formula & space group & case & functional & result \\
\hline
calcium aluminum sulfide CaAl$_4$S$_7$ & No. 31 & Al on the Ca site, at the chemical potential limit most favorable to the defect & r²SCAN with HSE06 band edges & charge-state +1 formation energy (E$_F$ at the VB maximum) -1.32 eV; charge-state 0 formation energy (E$_F$ at the VB maximum) 0.83 eV; charge-state -1 formation energy (E$_F$ at the VB maximum) 4.00 eV \\
yttrium copper antimonide Y$_3$Cu$_3$Sb$_4$ & No. 220 & Mg incorporated on the Cu sublattice, at the chemical potential limit most favorable to the defect & r²SCAN with HSE06 band edges & charge-state +1 formation energy (E$_F$ at the VB maximum) 1.80 eV; charge-state 0 formation energy (E$_F$ at the VB maximum) 2.43 eV \\